* Ti2Ga3 [P4/m]: r2SCAN meta-GGA Im ε<sub>inter</sub> at ħω = 3 eV 16, Im ε<sub>inter</sub> at ħω = 5 eV 17
* tetragonal InMg<sub>2</sub>AgTe<sub>4</sub> [I-42m], H<sub>i</sub>: r²SCAN+rVV10 with HSE06 band edges trap level E<sub>t</sub> − E<sub>v</sub> (+/−) 1.18 eV, trap depth E<sub>c</sub> − E<sub>t</sub> (+/−) 0.88 eV
* Na2PbP2O7 [P-1]: r²SCAN + spin-orbit coupling spin splitting ΔE<sub>VB</sub> 0.00 meV, linear-in-k valence-band spin-splitting parameter 0.00 eV Å, spin splitting of the conduction band 0.00 meV, conduction-band spin-splitting coefficient α 0.00 eV Å
* monoclinic V<sub>2</sub>ZnBaO<sub>7</sub> [P2<sub>1</sub>/c]: r2SCAN meta-GGA average LO phonon energy 39 meV
* Ba2Rh2Sn [Immm]: r²SCAN+rVV10 formation energy per atom -0.45 eV/atom
* monoclinic Ti<sub>4</sub>Rb<sub>2</sub>O<sub>9</sub> [C2/m]: r2SCAN meta-GGA E<sub>hull</sub> 0.0 meV per atom, cohesion energy 6.16 eV/atom, density ρ 4.01 g/cc
* P63/mmc Hf(0001) on Fm-3m TaC(100): r²SCAN+rVV10 work of separation 3.68 J m-2, shortest nearest-neighbor distance across the interface 2.25 Å, Φ(Hf) − Φ(TaC) 0.999 eV
* Y2Pt5B [Cm]: r2SCAN meta-GGA bare Drude plasma energy 3.61 eV, lowest of the three principal unscreened plasma energies 2.92 eV, plasmonic quality factor −ε<sub>1</sub>/ε<sub>2</sub> at 633 nm 0.04, solar-weighted absorptance of an optically thick sample 42 %, T<sub>vis</sub> of a 10 nm film 24 %, bandwidth of hyperbolic dispersion 0.00 eV
* orthorhombic CoW [Pmma]: DFT (PBEsol) atomic volume 12.7 A^3/atom
* ilmenite TiNiO<sub>3</sub> [R-3], after r2SCAN+U structural relaxation: G0W0@HSE06 with spin-orbit coupling computed band gap E<sub>g</sub> 4.90 eV
* hexagonal CuNiBaSi [P6<sub>3</sub>mc]: r2SCAN meta-GGA magnitude of the Ni quadrupole coupling constant 16.8 MHz, highest-frequency Ni NQR line 8.41 MHz, V<sub>zz</sub>(Cu) 7.71 ×10²¹ V/m², Cu quadrupolar asymmetry parameter η<sub>Q</sub> 0.00, magnitude of the Cu quadrupole coupling constant 41.0 MHz, highest-frequency Cu NQR line 20.5 MHz
* monoclinic Au<sub>6</sub>HfMg [C2/m]: r2SCAN meta-GGA bare Drude plasma energy 4.53 eV, lowest of the three principal unscreened plasma energies 3.76 eV, plasmonic quality factor −ε<sub>1</sub>/ε<sub>2</sub> at 633 nm 0.34, solar-weighted absorptance of an optically thick sample 37 %, T<sub>vis</sub> of a 10 nm film 22 %, bandwidth of hyperbolic dispersion 0.00 eV
* orthorhombic AgTl<sub>2</sub>CsI<sub>4</sub> [Cmcm]: r²SCAN+rVV10 5p orbital population per Cs atom (occupied states) 6.0, occupied Cs 5p band centre relative to the VBM -8.16 eV, 6s orbital population per Tl atom (occupied states) 2.0, occupied Tl 6s band centre relative to the VBM -4.20 eV, 6p orbital population per Tl atom (occupied states) 1.0, 4d orbital population per Ag atom (occupied states) 9.9
* tetragonal InCu<sub>2</sub>Yb<sub>2</sub> [P4/mbm]: r2SCAN meta-GGA magnitude of the In quadrupole coupling constant 155 MHz, highest-frequency In NQR line 25.9 MHz
* tetragonal GaNi<sub>9</sub>Fe<sub>2</sub> [P4/mmm]: r2SCAN meta-GGA magnetic moment at the Fe site 3.19 Bohr magnetons
* ScCl3 [R-3], at 300 K: r²SCAN+rVV10 intragrain lattice thermal conductivity along a for a grain size of 100 nm 2.8 W/(m K), lattice thermal conductivity along the b axis within a single 100 nm grain 2.8 W/(m K), c-axis κ<sub>ph</sub> within one 100 nm crystallite 0.65 W/(m K)
* orthorhombic TiCaN<sub>2</sub> [Pmmn], (100) slab, 9.0 Å thick film: HISS computed band gap E<sub>g</sub> 3.03 eV
* Ta9VO25 [I-4]: r2SCAN meta-GGA clamped-ion dielectric permittivity ε(∞) 4.73, ionic contribution to the dielectric constant 37.2, n 2.17, refractive index anisotropy (Δn) 0.085, optical reflectivity at photon energies below E<sub>g</sub> 0.137, electronic polarizability 62.7 Å³ per formula unit
* rhombohedral V<sub>2</sub>TiGaO<sub>6</sub> [R3]: r²SCAN+U 4s orbital population per Ga atom (occupied states) 0.5, occupied Ga 4s band centre relative to the VBM -8.40 eV, 4p orbital population per Ga atom (occupied states) 0.7, occupied Ga 4p band centre relative to the VBM -6.59 eV, 3d orbital population per Ti atom (occupied states) 2.0, occupied Ti 3d band centre relative to the VBM -5.36 eV
* rhombohedral Ga<sub>12</sub>TlAs<sub>13</sub> [R3]: r2SCAN meta-GGA electronic dielectric permittivity ε<sub>el</sub> (r2SCAN meta-GGA) 12.45
* monoclinic Pd<sub>2</sub>GeSe<sub>6</sub> [C2/m]: r2SCAN meta-GGA (remark: doubtful: it includes the strain energy of another functional's geometry) formation energy per atom -0.28 eV/atom
* rhombohedral ordered HgS<sub>0.4</sub>Te<sub>0.6</sub> [R3m]: DFT (PBEsol) atomic volume 30.7 A^3/atom
* orthorhombic BiAu<sub>2</sub>Pd<sub>3</sub> [Cmmm]: r2SCAN meta-GGA atomic volume 17.5 A^3/atom
* orthorhombic In<sub>8</sub>Ni<sub>7</sub>Pr<sub>4</sub> [Cmmm]: r2SCAN meta-GGA mean net atomic charge of Pr from Bader analysis 1.44 e, mean net atomic charge of Ni from Bader analysis -0.62 e, mean net atomic charge of In from Bader analysis -0.18 e